Compound, Space group, Case, Method, Result
rhombohedral Hg4SiGe3, #160, -, r2SCAN-L, D(E) averaged from about 0.2 eV below to about 0.2 eV above E_F 0.442 states/eV per atom
Hf6IrGa2, P-62m, at 8 GPa, DFT (PBEsol), D(E) averaged from about 0.2 eV below to about 0.2 eV above E_F 0.945 states/eV per atom
monoclinic Zr2NbTe6, #12, -, r2SCAN+D3(BJ), D(E) averaged from about 0.2 eV below to about 0.2 eV above E_F 0.481 states/eV per atom
Li3MgTl4, P-4m2, -, DFT (PBEsol), D(E) averaged from about 0.2 eV below to about 0.2 eV above E_F 0.439 states/eV per atom
orthorhombic YPt2Cu3, #44, -, DFT (r2SCAN), D(E) averaged from about 0.2 eV below to about 0.2 eV above E_F 0.228 states/eV per atom; intraband plasma frequency ω_p (isotropic average) 3.678 eV; direction-averaged resistivity scaling figure of merit (ρ_0λ) 23.09 10⁻¹⁶ Ω m²
NbMo, Cmmm, -, AM05, D(E) averaged from about 0.2 eV below to about 0.2 eV above E_F 0.633 states/eV per atom; Fermi velocity averaged over the Fermi surface 7.444 10⁵ m/s; intraband plasma frequency ω_p (isotropic average) 8.070 eV; direction-averaged resistivity scaling figure of merit (ρ_0λ) 6.500 10⁻¹⁶ Ω m²
hexagonal SrCdSn, #186, -, hybrid DFT (HSE06), D(E) averaged from about 0.2 eV below to about 0.2 eV above E_F 0.051 states/eV per atom; Voigt–Reuss–Hill shear modulus 30.17 GPa; Young's modulus E in the Hill approximation 72.30 GPa; single-crystal elastic constant C11 89.62 GPa; single-crystal elastic constant C12 30.65 GPa; single-crystal elastic constant C13 22.35 GPa
orthorhombic TiNiSi3, #65, on the lattice of ZrNiSi3, DFT (r2SCAN), D(E) averaged from about 0.2 eV below to about 0.2 eV above E_F 0.292 states/eV per atom
orthorhombic Ir2Si, #62, "(010) surface, 4.0 Å film", DFT (PBEsol), D(E) averaged from about 0.2 eV below to about 0.2 eV above E_F 1.063 states/eV per atom
monoclinic La3B2C2N2, #12, "+1% biaxial strain in the (100) plane, other dimensions held", WC, D(E) averaged from about 0.2 eV below to about 0.2 eV above E_F 0.230 states/eV per atom
La3RhTe2, I4/mmm, on the lattice of La3RhSe2, DFT (r2SCAN), D(E) averaged from about 0.2 eV below to about 0.2 eV above E_F 0.739 states/eV per atom
Y3PTe2, -, "slab cut parallel to the (10-10) plane, about 11 Å thick (on the ordered crystal's own axes)", DFT (LDA), D(E) averaged from about 0.2 eV below to about 0.2 eV above E_F 0.605 states/eV per atom
alpha-TiPt, -, +3% uniaxial strain along [010], DFT (r2SCAN), D(E) averaged from about 0.2 eV below to about 0.2 eV above E_F 0.967 states/eV per atom; Fermi velocity averaged over the Fermi surface 3.028 10⁵ m/s; strain energy E_s 12.88 meV atom⁻¹; uniaxial normal stress (compression negative) 8.255 GPa
tetragonal CrMoNi8, #83, -, DFT (LDA), D(E) averaged from about 0.2 eV below to about 0.2 eV above E_F 1.110 states/eV per atom
hexagonal Hf6CoGa2, #189, at 8 GPa, vdW-DF2, D(E) averaged from about 0.2 eV below to about 0.2 eV above E_F 1.070 states/eV per atom
ZrTi2Ru3, P4/mmm, "(110) surface, 6.6 Å film", DFT (PBEsol), D(E) averaged from about 0.2 eV below to about 0.2 eV above E_F 0.816 states/eV per atom
orthorhombic Y2Ni2Zn, #71, +1.5% shear strain between [100] and [010], DFT (PBEsol), D(E) averaged from about 0.2 eV below to about 0.2 eV above E_F 0.684 states/eV per atom; strain energy E_s 0.668 meV atom⁻¹; tangential stress 0.790 GPa
monoclinic MoAs2 (molybdenum diarsenide), #12, +1% biaxial strain in the (010) plane, DFT (PBEsol), D(E) averaged from about 0.2 eV below to about 0.2 eV above E_F 0.363 states/eV per atom; strain energy E_s 3.545 meV atom⁻¹; mean in-plane normal stress in the tension-positive convention 3.400 GPa
hexagonal YIrP, #187, -, LAK, D(E) averaged from about 0.2 eV below to about 0.2 eV above E_F 0.585 states/eV per atom; Fermi velocity averaged over the Fermi surface 5.235 10⁵ m/s
tetragonal HfZrMoGa, #99, -, hybrid DFT (HSE06), D(E) averaged from about 0.2 eV below to about 0.2 eV above E_F 0.460 states/eV per atom; Fermi velocity averaged over the Fermi surface 5.032 10⁵ m/s
orthorhombic SrIrZn, #74, -, hybrid DFT (HSE06), D(E) averaged from about 0.2 eV below to about 0.2 eV above E_F 0.379 states/eV per atom
simple cubic Bi, Pm-3m, -, DFT (LDA), D(E) averaged from about 0.2 eV below to about 0.2 eV above E_F 0.516 states/eV per atom; Fermi velocity averaged over the Fermi surface 17.85 10⁵ m/s
WRuCu, I4mm, -2% biaxial strain in the (110) plane, rMS-RPBEl, D(E) averaged from about 0.2 eV below to about 0.2 eV above E_F 0.892 states/eV per atom; Fermi velocity averaged over the Fermi surface 2.289 10⁵ m/s
rhombohedral Ni2Cu4Al, #160, "(11-20) surface, 5.1 Å film", DFT (PBEsol), D(E) averaged from about 0.2 eV below to about 0.2 eV above E_F 0.794 states/eV per atom; spin polarisation in the vicinity of the Fermi level -34.38 %; highest spin moment of any atom 0.516 μ_B